DFT results

r²SCAN+D4 predicts that Li2TlGaSe4 in I-4 has a reciprocal of the direction-averaged inverse hole effective mass of 0.568 mₑ.
PBEsol gives LaNi4Si in Cmmm a volume of 13.9 A^3/atom.
the RPA on the bulk modulus (on r²SCAN's orbitals) gives GaHf₂Sb₃ in P-4m2 a B_RPA of 105 GPa.
r²SCAN+rVV10 with HSE06 band edges gives Se vacancy in TlRe3Se4Cl2 in P-1 (site 2i at 0.46 0.86 0.9, in the growth that favours it most) a formation energy with the Fermi level at midgap of 1.73 eV.
r²SCAN and r²SCAN+rVV10 gives RbPb2Br5 in I4/mcm a maximum polar-mode LO frequency ω_LO of 153 1/cm.
HSE06 + spin-orbit coupling predicts that electrons in HgCd3Te4 in I-42m has a (PF/τ)_max (300 K) of 1.0 ×10¹⁰ W/(m K² s), a (PF/τ)_max (600 K) of 2.9 ×10¹⁰ W/(m K² s) and a (PF/τ)_max (900 K) of 5.2 ×10¹⁰ W/(m K² s).
r2SCAN predicts that MnTaZr in Imma has an elastic stiffness constant C44 of 75.4 GPa, an elastic stiffness constant C55 of 52.3 GPa and an elastic stiffness constant C66 of 70.3 GPa.
r2SCAN predicts that PdCoSc₂C in P4/mmm has a mean net atomic charge of Sc from Bader analysis of 1.66 e, a mean net atomic charge of Co from Bader analysis of -0.07 e, a mean net atomic charge of Pd from Bader analysis of -1.53 e and a mean net atomic charge of C from Bader analysis of -1.72 e.
r2SCAN gives Zr₄AlN₂S in P-6m2 an orbital-resolved DOS at E_F for Al 3p (eV⁻¹ per Al atom) of 0.19, an orbital-resolved DOS at E_F for Zr 4d (eV⁻¹ per Zr atom) of 0.54, an orbital-resolved DOS at E_F for N 2p (eV⁻¹ per N atom) of 0.072 and an orbital-resolved DOS at E_F for S 3p (eV⁻¹ per S atom) of 0.047.
HSE06 + spin-orbit coupling gives CB electrons in IrScGe in Pnma a 600 K Seebeck coefficient when doped to 1e+18 carriers per cubic centimeter of 21 uV/K, a 600 K Seebeck coefficient when doped to 1e+19 carriers per cubic centimeter of 19 uV/K, a 600 K Seebeck coefficient when doped to 1e+20 carriers per cubic centimeter of -2 uV/K and a 600 K Seebeck coefficient when doped to 1e+21 carriers per cubic centimeter of -87 uV/K.
r2SCAN predicts that a (001) slab of Cu₂BaO₂ in I4₁/amd (outermost layer half a layer of Ba, subsurface O, from the bulk band edges) has a surface ionisation energy of 3.17 eV.
r²SCAN+U gives WYSrBaO₆ in P2 a n(Ba 5p) per atom summed over filled states of 5.9, an occupied Ba 5p band center relative to the valence band maximum of -12.89 eV, a n(Y 4d) per atom summed over filled states of 1.3, an occupied Y 4d band center relative to the valence band maximum of -4.64 eV, a n(W 5d) per atom summed over filled states of 3.2 and an occupied W 5d band center relative to the valence band maximum of -5.35 eV.